DFT results

With HISS, we obtain for orthorhombic VMgO3 (space group Cmcm) (remark: other calculations of this phase find no net moment) a magnetic moment of 1.0 μB per formula unit.

Calculations on hexagonal CoRu5 (space group P-6m2) with PBEsol (remark: doubtful; other calculations of this phase find no net moment) yield a total spin moment per formula unit of 1.16 μB.

With r²SCAN, we obtain for Pt2ZnAl (space group P4/mmm) a magnetic moment of 0.00 μB per formula unit.

With r²SCAN, we obtain for La3Cu4Pb4 (space group Immm) a magnetic moment of 0.00 μB per formula unit.